According to HSE06, hexagonal Ti2Zn (P-62m) (remark: doubtful: it relaxed to a cell whose proportions differ from the given one's by over 8%) has a cell volume of 98.92 Å³ and a number of atoms in the cell of 6.

According to PET-OMAD-S (machine-learned potential), orthorhombic TaNb3P4 (Pmm2) has a cell volume of 124.3 Å³ and a number of formula units Z of 1.

At the PBEsol level, triclinic CdGa7Al8Sb16 (P1) shows a cell volume of 931.2 Å³ and a number of formula units Z of 1.

According to HSE06, α-LiGaO2 (R-3m) has a cell volume (hexagonal axes) of 105.5 Å³ and a number of formula units Z of 3.

According to Hartree-Fock, α-Mg2C3 has a cell volume of 129.7 Å³ and a number of atoms in the cell of 10.

According to rSCAN, hexagonal Ta3In (P63/mmc) has a cell volume (Z = 2) of 150.9 Å³ and a volume per atom of 18.86 Å³.

At the PBEsol level, hexagonal Na2Hg2GeSn (P-6m2) shows a cell volume of 139.1 Å³ and a number of formula units Z of 1.

According to r2SCAN, cubic double perovskite Ba2MgOsO6 has a cell volume of 526.0 Å³, a number of atoms in the cell of 40 and a volume per atom of 13.15 Å³.

At the HSE06+D3 level, chalcopyrite ZnSnAs2 (I-42d) shows a cell volume of 390.6 Å³, a number of atoms in the cell of 16 and a volume per atom of 24.41 Å³.

According to PET-OMAD-S (machine-learned potential), trigonal ZrGe2O6 (P-31m) has a cell volume (Z = 1) of 94.11 Å³.

At the B3LYP level, orthorhombic α-CuSCN shows a cell volume (32 atoms) of 575.0 Å³.

According to PBEsol+U, cubic Rb2MnHgF6 (Fm-3m) (remark: doubtful) has a cell volume (40 atoms) of 670.0 Å³.

At the PET-OMAD-S (machine-learned potential) level, monoclinic Sn3SiGe4 (Cm) shows a cell volume (16 atoms) of 426.9 Å³.

At the r2SCAN+rVV10 level, monoclinic KTlZnI4 (P21/m) shows a cell volume of 548.2 Å³ and a number of atoms in the cell of 14.

At the PET-MAD-S 1.6 (machine-learned potential) level, cubic AgCuNiSn (F-43m) shows a cell volume (Z = 4) of 239.2 Å³ and a volume per atom of 14.95 Å³.

According to r2SCAN, klockmannite CuSe has a cell volume (12 atoms) of 238.8 Å³.

At the PBEsol level, hexagonal TaN (P63mc) shows a cell volume (4 atoms) of 51.21 Å³.

According to SevenNet-l3i5 (machine-learned potential), IrCoSi2 (P21) has a cell volume of 98.66 Å³ and a number of atoms in the cell of 8.

At the LDA level, cubic RuAl2 (Fm-3m) shows a cell volume (12 atoms) of 191.7 Å³ and a volume per atom of 15.97 Å³.

According to r2SCAN, tetragonal Pb2SnGe (P-4m2) has a cell volume of 141.0 Å³ and a number of formula units Z of 1.

At the r2SCAN level, hexagonal Tb6FeSb2 (P-62m) shows a cell volume of 246.5 Å³ and a number of atoms in the cell of 9.

According to PET-OMat-S (machine-learned potential), tetragonal Mn2FeGa (P4/mmm) (remark: doubtful: it relaxed to a cell whose proportions differ from the given one's by over 8%) has a cell volume of 48.19 Å³ and a number of formula units Z of 1.

At the r2SCAN level, WIr7 (Fm-3m) shows a cell volume (32 atoms) of 458.9 Å³.

According to PET-OMAD-S (machine-learned potential), AgAu2Al (Cm) has a cell volume of 130.2 Å³ and a number of atoms in the cell of 8.

According to HSE06, rhombohedral Cd3Zn2SSe4 (R3m) has a cell volume (hexagonal axes) of 777.1 Å³ and a number of atoms in the cell of 30.

According to MACE-MPA-0 (machine-learned potential), orthorhombic TaMoIr3Co3 (Amm2) has a cell volume (Z = 2) of 216.3 Å³ and a volume per atom of 13.52 Å³.

At the LDA level, tetragonal O (P42/mnm) shows a cell volume (4 atoms) of 61.51 Å³.

According to PBEsol, monoclinic Ta5Co (P2/m) has a cell volume (6 atoms) of 98.42 Å³.

According to r2SCAN, rhombohedral Zr9Au4C6 (R-3m) has a cell volume (hexagonal axes) of 908.6 Å³ and a number of formula units Z of 3.

According to r2SCAN, orthorhombic Cs3NaTe4 (Immm) has a cell volume (16 atoms) of 798.4 Å³.

According to PBEsol, Ba3Hf2SnO9 (P4/mmm) has a cell volume (15 atoms) of 212.7 Å³.

At the r2SCAN level, monoclinic NaLiZn3O4 (Cm) shows a cell volume of 204.5 Å³, a number of formula units Z of 2 and a volume per atom of 11.36 Å³.